Calculated properties

K2Au7As4 in C2, No. 5 by r2SCAN => volume of the unit cell 691.6 Å³, number of atoms in the cell 26
lead metagermanate in Pmmn, No. 59 by r2SCAN+rVV10 => volume of the unit cell 140.5 Å³, number of atoms in the cell 10
RhBr3 in C2/m by r2SCAN+D3(BJ) => volume of the unit cell (16 atoms) 416.8 Å³
InAl4SbAs4 in R3m by HSEsol+SOC => volume of the unit cell (hexagonal axes) 741.0 Å³, number of atoms in the cell 30, volume per atom 24.70 Å³
niobium monoarsenide in Fm-3m, No. 225 by PET-OMat-S (machine-learned potential) => volume of the unit cell (Z = 4) 148.0 Å³
VRuIr2O8 in Immm, No. 71 by PBEsol (remark: doubtful) => volume of the unit cell 246.3 Å³, number of atoms in the cell 24
wurtzite ZnSe in P63mc by PBEsol => volume of the unit cell 89.31 Å³, number of atoms in the cell 4, volume per atom 22.33 Å³
AgPb2YSe4 in C2/m, No. 12 by r2SCAN+rVV10 => volume of the unit cell (16 atoms) 423.8 Å³, volume per atom 26.49 Å³
Ba5CaC12O12N12 in R-3, No. 148 by r2SCAN+rVV10 => volume of the unit cell (hexagonal axes) 1624 Å³, number of formula units Z 3
germanium oxide in P42/nmc, No. 137 by r2SCAN+rVV10 => volume of the unit cell (Z = 2) 64.02 Å³
Cs2(SH)(SeH) in P4/m by r2SCAN+rVV10 => volume of the unit cell (Z = 4) 633.8 Å³
ordered In0.25Al0.75As in R3m, No. 160 by GFN1-xTB (tight binding) => volume of the unit cell (hexagonal axes, 24 atoms) 545.5 Å³
copper cyanide in P6mm, No. 183 by SevenNet-l3i5+D3(BJ) (machine-learned potential) => volume of the unit cell 47.30 Å³, number of formula units Z 1
lead diiodide in R3m, No. 160 by r2SCAN+rVV10 => volume of the unit cell (hexagonal axes) 757.6 Å³, number of formula units Z 6
VCd7Ge in Cmmm, No. 65 by PBE => volume of the unit cell (36 atoms) 783.7 Å³
Sc2AlC in P63/mmc by PBEsol => volume of the unit cell (8 atoms) 137.4 Å³
RuPdGe2Si2 in R-3m, No. 166 by r2SCAN => volume of the unit cell (hexagonal axes) 294.8 Å³, number of formula units Z 3
Cd5Se2Te3 in C2/m, No. 12 by PBE => volume of the unit cell 535.6 Å³, number of formula units Z 2, volume per atom 26.78 Å³
wurtzite zinc telluride by PET-OMAD-S (machine-learned potential) => volume of the unit cell (4 atoms) 112.1 Å³
Ag2Al2Te3S in C2, No. 5 by HSE06+D3 => volume of the unit cell 428.0 Å³, number of formula units Z 2
FeCo3Ni4 in Immm, No. 71 by EAM (force field) => volume of the unit cell (Z = 2) 177.2 Å³
Co2Pt2Ni3 in R-3m by EAM (force field) => volume of the unit cell (hexagonal axes) 252.7 Å³, number of formula units Z 3, volume per atom 12.04 Å³
spinel Er2CdS4 by PBEsol => volume of the unit cell 1350 Å³, number of atoms in the cell 56, volume per atom 24.11 Å³
Na2Li2OSe in R-3m, No. 166 by MACE-MPA-0 (machine-learned potential) => volume of the unit cell (hexagonal axes) 334.0 Å³, number of formula units Z 3, volume per atom 18.55 Å³
Mg3HgZnTe5 in R3m by PBEsol => volume of the unit cell (hexagonal axes, 30 atoms) 976.2 Å³
silicon(IV) oxide in P3121, No. 152 by r2SCAN+rVV10 => volume of the unit cell (Z = 3) 110.4 Å³, volume per atom 12.27 Å³
ordered InAs0.25Sb0.75 in P3m1, No. 156 by r2SCAN => volume of the unit cell 268.2 Å³, number of atoms in the cell 8
VPd3Cu2 in P4/mmm by r2SCAN => volume of the unit cell 80.82 Å³, number of atoms in the cell 6
BeCu2PbTe4 in C2, No. 5 by SevenNet-0 (machine-learned potential) => volume of the unit cell 462.2 Å³, number of formula units Z 2, volume per atom 28.89 Å³
thorium(IV) silicate in I41/amd, No. 141 by r2SCAN => volume of the unit cell 323.5 Å³, number of atoms in the cell 24, volume per atom 13.48 Å³
CdAl3(BO3)4 in R32, No. 155 by r2SCAN => volume of the unit cell (hexagonal axes) 540.0 Å³, number of formula units Z 3
TiFeTe4 in P2/m, No. 10 by PBEsol (remark: not the ground state) => volume of the unit cell (6 atoms) 143.0 Å³